Task: estimate the DFT (r2SCAN) result for Ba₂Pt in R-3m, rhombohedral.
Answer: unit cell volume (hexagonal axes) 414.2 Å³ and number of formula units Z 3

Q: What does rigid-ion Morse (force field) give for Ba₂ZrTiO₆ in Fm-3m, cubic?
A: The unit cell volume is 548.4 Å³, the number of formula units Z is 4 and the volume per atom is 13.71 Å³.

Q: What does DFT-LDA give for GaAlAs₂ in P3m1, trigonal?
A: The unit cell volume is 88.88 Å³ and the number of formula units Z is 1.

Task: estimate the PW91 result for Cd3Hg2Zn2Te7 in R3m.
Answer: unit cell volume (hexagonal axes, Z = 3) 1414 Å³

Task: estimate the r2SCAN+rVV10 result for K₃NaSe₂ in Ibam, orthorhombic.
Answer: unit cell volume 767.5 Å³ and number of formula units Z 4

Task: estimate the r2SCAN+rVV10 result for RbLaS2 in R-3m.
Answer: unit cell volume (hexagonal axes) 364.7 Å³ and number of formula units Z 3

Task: estimate the DFT (r2SCAN) result for YLuTa2O8 in I-4.
Answer: unit cell volume 291.5 Å³ and number of formula units Z 2

Q: What does vdW-DF2 give for TiSn3SSe7 in P3m1?
A: The unit cell volume is 338.1 Å³, the number of formula units Z is 1 and the volume per atom is 28.17 Å³.

Q: What does HSE12s give for CdPb4Se5 in I4/mmm?
A: The unit cell volume is 566.1 Å³, the number of formula units Z is 2 and the volume per atom is 28.30 Å³.

Task: estimate the DFT (r2SCAN) result for LuCuMgAs₂ in P3m1, trigonal.
Answer: unit cell volume (Z = 1) 99.55 Å³

Q: What does DFT (r2SCAN) give for HfNbTiN3 in P312?
A: The unit cell volume (12 atoms) is 131.8 Å³ and the volume per atom is 10.98 Å³.

Task: estimate the revPBE result for C (carbon) in Fd-3m, cubic.
Answer: unit cell volume (8 atoms) 45.92 Å³

Q: What does DFT (r2SCAN) give for TaInS2 in P63/mmc?
A: The unit cell volume (8 atoms) is 168.0 Å³.

Task: estimate the r2SCAN+rVV10 result for Li3VS4 in P-43m.
Answer: unit cell volume (Z = 1) 202.3 Å³

Q: What does DFT (r2SCAN) give for Pd₂CuIn in Pmmn, orthorhombic?
A: The unit cell volume (8 atoms) is 122.0 Å³ and the volume per atom is 15.25 Å³.

Q: What does CHGNet 0.3.0 (machine-learned potential) give for chalcopyrite copper gallium sulfide?
A: The unit cell volume (Z = 4) is 305.5 Å³.

Task: estimate the DFT (PBE) result for CaBeGe in P4/nmm, tetragonal.
Answer: unit cell volume 112.7 Å³, number of formula units Z 2 and volume per atom 18.78 Å³

Task: estimate the rSCAN result for Hf₃CB₂ in I4/mmm, tetragonal.
Answer: unit cell volume (12 atoms) 160.7 Å³

Task: estimate the DFT (PBE) result for zincblende SiGe.
Answer: unit cell volume 176.8 Å³ and number of formula units Z 4

Task: estimate the DFT (PBE) result for CoBO₃ in R-3c, rhombohedral.
Answer: unit cell volume (hexagonal axes, Z = 6) 240.9 Å³

Q: What does DFT (r2SCAN) give for Ba₄SbTe₂Cl in I4/mmm, tetragonal?
A: The unit cell volume (16 atoms) is 681.3 Å³ and the volume per atom is 42.58 Å³.

Q: What does DFT (r2SCAN) give for BaPd₄Sn₄ in I4/m, tetragonal?
A: The unit cell volume (18 atoms) is 433.8 Å³.

Q: What does hybrid DFT (HSE06) give for Cu₃Ga₂Al in P4/mmm, tetragonal?
A: The unit cell volume (6 atoms) is 82.42 Å³ and the volume per atom is 13.74 Å³.

Q: What does hybrid DFT (HSE06) give for KAs in P2₁2₁2₁, orthorhombic?
A: The unit cell volume is 509.8 Å³ and the number of atoms in the cell is 16.

Q: What does hybrid DFT (HSE06) give for CaBe(CO₃)₂ in C222₁, orthorhombic?
A: The unit cell volume is 548.0 Å³ and the number of formula units Z is 4.

Q: What does DFT (PBEsol) give for Zr₄WC₅ in R-3m, rhombohedral?
A: The unit cell volume (hexagonal axes, Z = 3) is 364.4 Å³.

Task: estimate the DFT (r2SCAN) result for Li₂MgPb in Fm-3m, cubic.
Answer: unit cell volume (Z = 4) 311.1 Å³

Task: estimate the DFT (r2SCAN) result for YIrH₃ in Cmcm, orthorhombic.
Answer: unit cell volume (20 atoms) 202.4 Å³

Q: What does MACE-MPA-0 (machine-learned potential) give for BaSiN₂ in I-42d, tetragonal?
A: The unit cell volume is 234.4 Å³, the number of atoms in the cell is 16 and the volume per atom is 14.65 Å³.

Q: What does r2SCAN+D4 give for PH₃Cl₂ in R3m, rhombohedral?
A: The unit cell volume (hexagonal axes) is 295.2 Å³ and the number of formula units Z is 3.

Task: estimate the AM05 result for Ra4SrO5 in I4/m.
Answer: unit cell volume 437.1 Å³ and number of atoms in the cell 20

Q: What does DFT (r2SCAN) give for Cs2RuF2I3Br in Fmm2?
A: The unit cell volume is 1379 Å³ and the number of formula units Z is 4.